At the DFT-PBEsol level, LiCdSb (F-43m) shows a cell volume V of 290.0 Å³ and a number of formula units Z of 4. According to r2SCAN+rVV10, TaN (P-62m) has a unit cell volume of 68.19 Å³, a number of atoms in the cell of 6 and a volume per atom of 11.36 Å³. According to r2SCAN+rVV10, orthorhombic CaMoO3 (Pbcm) has a unit cell volume (Z = 8) of 472.4 Å³ and a volume per atom of 11.81 Å³. According to MACE-MPA-0+D3(BJ) (machine-learned potential), tetradymite-type Bi2Se2Te has a unit cell volume (hexagonal axes) of 452.7 Å³ and a number of atoms in the cell of 15. At the vdW-DF2 level, TaW2N3 (R32) shows a unit cell volume (hexagonal axes) of 202.6 Å³ and a number of atoms in the cell of 18. According to DFT-HSE06, triclinic CoPt2Ni (P-1) has a unit cell volume of 54.83 Å³ and a number of formula units Z of 1. At the DFT-PBEsol level, ZrCu2Ni2In (P-4m2) shows a conventional cell volume (12 atoms) of 165.2 Å³. At the PET-MAD-S 1.6 (machine-learned potential) level, Hf3Ti3Si4 (Amm2) shows a volume of the unit cell of 331.9 Å³ and a number of formula units Z of 2.